{"compound": "BL AgCSO3F3", "method": "r2SCAN+rVV10", "interfacial work of separation [J m⁻²]": 0.147, "interlayer shear force constant per unit area [GPa/nm]": 11.8, "vertical distance between the layers' facing surface atoms [Å]": 2.363}
{"compound": "tetragonal InGaSb2 (100) [zincblende (110)]/chalcopyrite CuInTe2 (110) stack", "method": "r2SCAN+rVV10", "separation work [J m⁻²]": 1.05, "smallest atom-to-atom distance between the two slabs [Å]": 2.53, "interface dipole barrier [eV]": -0.18}
{"compound": "P63/m Si3N4(11-20) on I4/mmm Ba2ZnN2(110)", "method": "r2SCAN+rVV10", "separation work [J m⁻²]": 1.56, "shortest nearest-neighbour distance across the interface [Å]": 1.67, "potential step due to the interface dipole [eV]": 2.28}
{"compound": "orthorhombic Si2N2O (110)/cubic ZrO2 (110) stack", "method": "r2SCAN+rVV10", "separation work [J m⁻²]": 2.37, "shortest nearest-neighbour distance across the interface [Å]": 1.64, "potential step due to the interface dipole [eV]": 1.94}
{"compound": "P63/mmc Ti3SiC2(0001) on Ibam SiS2(100)", "method": "r2SCAN+rVV10", "remark": "this method failed a lab check: work of separation", "separation work [J m⁻²]": 2.58}
{"compound": "Ta (110) on anatase-structured TiO2 (101)", "method": "r2SCAN+rVV10", "remark": "this method failed a lab check: a work of adhesion's change between two substrates", "ideal work of separation (W_sep) [J m⁻²]": 2.22, "work of adhesion Wad (at most 2γ_metal) [J m⁻²]": 2.22, "contact angle [°]": 103}
{"compound": "D8m W5Si3 (101)/tetragonal CoPt (101) stack", "method": "r2SCAN+rVV10", "separation work [J m⁻²]": 4.25, "shortest nearest-neighbour distance across the interface [Å]": 2.38, "contact potential difference [eV]": -0.29}
{"compound": "Im-3m Na(110) on P42/mnm CrO2(110), fit 3", "method": "r2SCAN+rVV10", "separation work [J m⁻²]": 2.64, "shortest nearest-neighbour distance across the interface [Å]": 2.16, "contact potential difference [eV]": -3.17}
{"compound": "cubic MgAg (100)/orthorhombic Fe3Al2Si4 (021) stack", "method": "r2SCAN+rVV10", "separation work [J m⁻²]": 2.29, "shortest nearest-neighbour distance across the interface [Å]": 2.50, "contact potential difference [eV]": -0.15}
{"compound": "Rh (111) on CaWO4 (001)", "method": "r2SCAN+rVV10", "remark": "this method failed a lab check: a work of adhesion's change between two substrates", "ideal work of separation (W_sep) [J m⁻²]": 0.82, "work of adhesion Wad (at most 2γ_metal) [J m⁻²]": 0.82, "contact angle [°]": 134}
{"compound": "P21/c HfO2(10-1) on Pnma SrGd2O4(001)", "method": "r2SCAN+rVV10", "separation work [J m⁻²]": 1.74, "shortest nearest-neighbour distance across the interface [Å]": 2.04, "potential step due to the interface dipole [eV]": 1.19}
{"compound": "cubic BN (110)/tetragonal MgF2 (110) stack, lattice match 2", "method": "r2SCAN+rVV10", "separation work [J m⁻²]": 0.484, "shortest nearest-neighbour distance across the interface [Å]": 1.46, "potential step due to the interface dipole [eV]": 0.423}
{"compound": "hexagonal NiAs (10-11)/rhombohedral TlErS2 (0001) stack", "method": "r2SCAN+rVV10", "remark": "this method failed a lab check: work of separation", "separation work [J m⁻²]": 0.63}
{"compound": "body-centered cubic Li (100)/cubic AuZn (100) stack", "method": "r2SCAN+rVV10", "separation work [J m⁻²]": 2.40, "shortest nearest-neighbour distance across the interface [Å]": 2.55, "contact potential difference [eV]": -1.94}
{"compound": "CrB-type NiB (010)/cubic Ca3SnO (110) stack", "method": "r2SCAN+rVV10", "remark": "this method failed a lab check: work of separation", "separation work [J m⁻²]": 1.27}
{"compound": "P4/mmm MnPt(001) on Pm-3m SmRh(100)", "method": "r2SCAN+rVV10", "separation work [J m⁻²]": 3.79, "shortest nearest-neighbour distance across the interface [Å]": 2.41, "contact potential difference [eV]": 0.60}
{"compound": "cubic Laves phase PrMg2 (100)/cubic TaN (100) stack", "method": "r2SCAN+rVV10", "separation work [J m⁻²]": 2.11, "shortest nearest-neighbour distance across the interface [Å]": 2.30, "contact potential difference [eV]": 0.00438}
{"compound": "cubic ZnSe (111)A/trigonal Ge2As2Te5 (0001) stack", "method": "r2SCAN+rVV10", "separation work [J m⁻²]": 0.40, "shortest nearest-neighbour distance across the interface [Å]": 2.95, "potential step due to the interface dipole [eV]": 0.49}
{"compound": "orthorhombic PtSi (100)/orthorhombic CoGe2 (110) stack", "method": "r2SCAN+rVV10", "separation work [J m⁻²]": 2.97, "shortest nearest-neighbour distance across the interface [Å]": 2.25, "contact potential difference [eV]": 0.38}
{"compound": "t-HfO2 (101)/monoclinic MgV2O6 (001) stack, lattice match 2", "method": "r2SCAN+rVV10", "separation work [J m⁻²]": 1.05, "shortest nearest-neighbour distance across the interface [Å]": 1.92, "potential step due to the interface dipole [eV]": 0.705}
{"compound": "cubic GaP (110)/tetragonal PdS (110) stack", "method": "r2SCAN+rVV10", "separation work [J m⁻²]": 0.96, "shortest nearest-neighbour distance across the interface [Å]": 2.11, "potential step due to the interface dipole [eV]": -0.71}
{"compound": "B2 TbZn (100)/body-centered cubic Mo (100) stack", "method": "r2SCAN+rVV10", "separation work [J m⁻²]": 3.98, "shortest nearest-neighbour distance across the interface [Å]": 2.55, "contact potential difference [eV]": 0.28}
{"compound": "Mo (110) on VC (001)", "method": "r2SCAN+rVV10", "ideal work of separation (W_sep) [J m⁻²]": 4.23, "work of adhesion Wad (at most 2γ_metal) [J m⁻²]": 4.23, "contact angle [°]": 75, "vertical distance across the interface [Å]": 1.46}
{"compound": "cubic CdS (100)/tetragonal CdSnP2 (100) stack, lattice match 2", "method": "r2SCAN+rVV10", "separation work [J m⁻²]": 2.14, "smallest atom-to-atom distance between the two slabs [Å]": 2.45}
{"compound": "Fm-3m Li2S(111) on P-6m2 InSe(0001)", "method": "r2SCAN+rVV10", "separation work [J m⁻²]": 0.310, "shortest nearest-neighbour distance across the interface [Å]": 2.73, "potential step due to the interface dipole [eV]": -0.0803}
{"compound": "orthorhombic BaPd (010)/tetragonal InGaP2 (001) [zincblende (100)] stack", "method": "r2SCAN+rVV10", "remark": "this method failed a lab check: work of separation", "separation work [J m⁻²]": 1.35}
{"compound": "rhombohedral Al2O3 (01-12)/rhombohedral B (01-12) stack", "method": "r2SCAN+rVV10", "separation work [J m⁻²]": 2.80, "shortest nearest-neighbour distance across the interface [Å]": 1.48, "potential step due to the interface dipole [eV]": -1.94}
{"compound": "orthorhombic perovskite SrNbO3 (100)/orthorhombic Nb3B4 (001) stack", "method": "r2SCAN+rVV10", "separation work [J m⁻²]": 3.08, "shortest nearest-neighbour distance across the interface [Å]": 2.07, "contact potential difference [eV]": -1.76}
{"compound": "rhombohedral Bi2Te2S (0001)/cubic Si (100) stack, lattice match 4", "method": "r2SCAN+rVV10", "separation work [J m⁻²]": 0.681, "shortest nearest-neighbour distance across the interface [Å]": 2.60}
{"compound": "P4/nmm BiOCl(001) on R-3m MgAl2Se4(0001)", "method": "r2SCAN+rVV10", "separation work [J m⁻²]": 0.191, "shortest nearest-neighbour distance across the interface [Å]": 3.47, "potential step due to the interface dipole [eV]": 0.00110}
{"compound": "hexagonal CdS (0001)A/rhombohedral Sb2Te2Se (0001) stack", "method": "r2SCAN+rVV10", "separation work [J m⁻²]": 0.37, "shortest nearest-neighbour distance across the interface [Å]": 3.18, "potential step due to the interface dipole [eV]": 0.60}
{"compound": "rhombohedral LiCoO2 (10-14)/B1 LiF (100) stack", "method": "r2SCAN+rVV10", "separation work [J m⁻²]": 1.57, "shortest nearest-neighbour distance across the interface [Å]": 1.96, "potential step due to the interface dipole [eV]": 0.901}